Simulation summary

Pt3B2 (R-3c) by r²SCAN => plasma frequency 4.95 eV, rms Fermi velocity 9.49 ×10⁵ m/s, resistivity times mean free path 19.7 ×10⁻¹⁶ Ω m², lowest plasma frequency 4.95 eV, highest plasma frequency 4.97 eV, resistivity times mean free path along best axis 17.8 ×10⁻¹⁶ Ω m²